Simulation summary

DFT (r2SCAN) run on NdMn₆GaSn₅ [#187] (remark: 4f moments left out) finished: net spin moment = 0.0 μB/atom
r²SCAN+rVV10 run on Al₃SbTe₆ [#157] finished: density = 4.76 g/cm3, formation energy with respect to competing phases = 53 meV per atom, cohesion energy = 3.28 eV atom⁻¹
r²SCAN+rVV10 run on Hg2UO4 [R-3m] finished: formation energy with respect to competing phases = 8 meV per atom
DFT (r2SCAN) run on Li2SrMg5P2 [P4/nmm] finished: E_form = -0.5 eV atom⁻¹
DFT-PBEsol run on NaGe₃ [#221] finished: bulk modulus = 56 GPa
DFT (r2SCAN) run on LuRhGe₂ [#62] finished: V/N = 17 Å³ per atom
DFT-PBEsol run on CoCuSi4 [R-3m] finished: net spin moment = 0.0 μB/atom
DFT (r2SCAN) run on TiNb [#65] finished: V/N = 18 Å³ per atom